1. C8H15ClN4O3 [P-1]: r²SCAN+rVV10 average Bader charge of C 0.46 e, average Bader charge of H 0.34 e, average Bader charge of O -1.27 e, average Bader charge of N -1.07 e, average Bader charge of Cl -0.76 e
2. PtAu2Zn3 [P4/mmm]: r2SCAN meta-GGA average Bader charge of Pt -0.74 e, average Bader charge of Au -0.56 e, average Bader charge of Zn 0.62 e
3. NH4Zn(HPO4)(H2PO4) [P21/c]: r²SCAN+rVV10 average Bader charge of N -1.16 e, average Bader charge of H 0.58 e, average Bader charge of Zn 1.41 e, average Bader charge of P 3.88 e, average Bader charge of O -1.51 e
4. SrZn2Ge2 [C2/m]: r2SCAN meta-GGA average Bader charge of Sr 1.39 e, average Bader charge of Zn 0.11 e, average Bader charge of Ge -0.80 e
5. MgNiPdO4 [Imma]: r²SCAN+U average Bader charge of Mg 1.75 e, average Bader charge of Ni 1.33 e, average Bader charge of Pd 1.50 e, average Bader charge of O -1.14 e
6. Ba2Ta2O7 [Imma]: r2SCAN meta-GGA average Bader charge of Ba 1.60 e, average Bader charge of Ta 3.04 e, average Bader charge of O -1.32 e
7. LaScMg4 [F-43m]: r2SCAN meta-GGA average Bader charge of La 0.80 e, average Bader charge of Sc 0.96 e
8. Ba2CoF6 [C2/m]: r²SCAN+U average Bader charge of Ba 1.73 e, average Bader charge of Co 1.48 e, average Bader charge of F -0.82 e
9. Li4Ra3P4 [Immm]: r2SCAN meta-GGA average Bader charge of Li 0.87 e, average Bader charge of Ra 1.29 e, average Bader charge of P -1.84 e
10. RbAtBr4 [C2/c]: r²SCAN+rVV10 average Bader charge of Rb 0.87 e, average Bader charge of At 1.03 e, average Bader charge of Br -0.48 e
11. Zr4Rh3Ir [I4/mmm]: r2SCAN meta-GGA average Bader charge of Zr 1.62 e, average Bader charge of Rh -1.49 e, average Bader charge of Ir -2.03 e
12. Hf2VGa2 [P4/mbm]: r2SCAN meta-GGA average Bader charge of Hf 1.33 e, average Bader charge of V 0.43 e, average Bader charge of Ga -1.54 e
13. Mg3InTe4 [I-42m]: r²SCAN+rVV10 average Bader charge of Mg 1.60 e, average Bader charge of In 0.64 e, average Bader charge of Te -1.36 e
14. MoFeNi6 [P4/mmm]: r2SCAN meta-GGA average Bader charge of Mo 0.75 e, average Bader charge of Fe 0.54 e, average Bader charge of Ni -0.21 e
15. Sc(OH)Br2·5H2O [P-1]: r²SCAN+rVV10 average Bader charge of Sc 2.21 e, average Bader charge of O -1.25 e, average Bader charge of H 0.61 e, average Bader charge of Br -0.71 e
16. C13H19BO3 [P-1]: r²SCAN+rVV10 average Bader charge of C 0.05 e, average Bader charge of H 0.05 e, average Bader charge of B 2.29 e, average Bader charge of O -1.32 e